Computed values

We ran PBEsol on Mn₄LiNaS₈ (F-43m) (remark: another spin order may be lower) and found that its total magnetic moment per formula unit is 10.01 μB.
When Cd₄Zr₃ (I4/mmm) is calculated with r2SCAN, the total spin moment is 0.00 μB per formula unit.
We ran BLYP on TiMo2NbO8 (C2/m) (remark: not the ground state) and found that its total magnetic moment per formula unit is 2.08 Bohr magnetons.
When Ga₂SiO₃ (P2₁) is calculated with r2SCAN, the total spin moment per formula unit is 0.00 μB.